- Cd2Ge2As3P (space group C2), hydrogen interstitial: r2SCAN+rVV10 with HSE06 band edges trap level Et − Ev (+1/0) 0.81 eV, trap depth Ec − Et (+1/0) 0.00 eV
- InSnAu2Co (space group P3m1): PBEsol+DMFT largest long-lived d-shell local moment in the paramagnetic state 0.620 Bohr magnetons, largest instantaneous d-shell magnetic moment 1.493 Bohr magnetons, quasiparticle mass enhancement 1.781
- AlMgCe3S7 (space group P6_3): r²SCAN Al–S nearest-neighbor distance 2.23 Å, Mg–S nearest-neighbor distance 2.56 Å, Ce–S nearest-neighbor distance 2.85 Å
- WSrBa2O6 (space group C2/m), antisite strontium on the barium sublattice, growth conditions giving the lowest defect formation energy: r2SCAN with HSE06 band edges (remark: further charges may be stable) E_form at the VBM (q = 0) 0.12 eV
- InAc2CaN (space group P4/mmm): r2SCAN+rVV10 principal component of the electric field gradient at the indium site -0.31 ×10²¹ V/m², indium electric field gradient (EFG) asymmetry parameter 0.00, abs(CQ) for In 5.75 MHz, highest ν_NQR(In) 0.958 MHz, principal component of the electric field gradient at the nitrogen site 1.99 ×10²¹ V/m², nitrogen electric field gradient (EFG) asymmetry parameter 0.00
- Cr3Si-type Mo3Si: PBE0 aggregate shear modulus 153 GPa, Young's modulus (isotropic average) 388 GPa, isotropic Poisson ratio ν 0.268, elastic stiffness coefficient c11 534 GPa, elastic stiffness coefficient c12 152 GPa, elastic stiffness coefficient c13 152 GPa [measured: Young's modulus 294.2 GPa (293 K), C11 505 GPa (single crystal, nanoindentation)]
- Zn4KSb3 (space group P4/mmm): GGA-PBEsol incompressibility 28 GPa
- FeRh4CuAl2 (space group P4/mmm): r²SCAN principal component of the electric field gradient at the iron site -0.40 ×10²¹ V/m², iron electric field gradient (EFG) asymmetry parameter 0.00, principal component of the electric field gradient at the rhodium site -1.75 ×10²¹ V/m², rhodium electric field gradient (EFG) asymmetry parameter 0.85, principal component of the electric field gradient at the copper site 0.18 ×10²¹ V/m², copper electric field gradient (EFG) asymmetry parameter 0.00